Calculated properties

crystal  symmetry  method  ΔH$_f$ [eV/atom]
Ta6Fe7  R-3m  r²SCAN  -0.09
SrAg2GaGe  Imm2  PET-OMat-S (machine-learned potential)  -0.33